DFT results

Sc5Ag4In (space group P4/mmm) by DFT (PBEsol) → volume of the unit cell (Z = 1) 197.9 Å³
KF (space group Fm-3m) by r²SCAN0 → volume of the conventional unit cell 148.6 Å³, number of atoms in the cell 8, volume per atom 18.58 Å³
MgC2 (space group P42/mnm) by HSE06 hybrid DFT → cell volume V 76.32 Å³, number of atoms in the cell 6
GeHf2O6 (space group C2) by SevenNet-l3i5 (machine-learned potential) → conventional cell volume (Z = 2) 377.1 Å³, volume per atom 20.95 Å³